With r2SCAN+rVV10 with HSE06 band edges, we obtain for O at the P position (OP) in SrCa2P2 (P-3m1) an emission width at 300 K (hole capture at charge 0) of 0.45 eV.

With r2SCAN+rVV10, we obtain for Sr3Th2HfP6 (C2/m) an energy above hull of 30 meV/atom, a cohesive energy of 5.40 eV/atom, a density of 5.84 g/cm³ and a formation energy with spin-orbit coupling of -1.524 eV/atom.

Calculations on a F vacancy defect (VF) in Ba(AsF6)2 (P1) (1a (0.89, 0.35, 0.21)) with r2SCAN+rVV10 with HSE06 band edges yield a zero phonon line (hole capture at charge 0) of 4.22 eV, a relaxation energy (hole capture at charge 0) of 2.58 eV, an emission peak if radiative (hole capture at charge 0) of 1.64 eV and an emission width at 300 K (hole capture at charge 0) of 0.95 eV.

With r2SCAN, we obtain for ScTiN (Pnma) an energy of formation of -1.36 eV per atom.

Calculations on BaSrIrNiO6 (F-43m) with LDA (remark: doubtful: the cell isn't fully relaxed) yield a volume of 11.9 Å³ per atom.

Calculations on GaPOS3 (P1) (+2.4% strain applied along the [001] axis) with PBEsol yield a lowest optical phonon at the zone centre (negative if imaginary) of 85.17 cm⁻¹, a mean electronic relative permittivity of 4.925 and a long-wavelength refractive index (mean over directions) of 2.219.

With N12, we obtain for PdAu3 (I4/mmm) a volume of 16.6 Å³ per atom.

With r2SCAN, we obtain for Ca2Nd2TeSe3 (I4/mmm) (remark: 4f moments left out) a net moment of 0.00 μB per atom.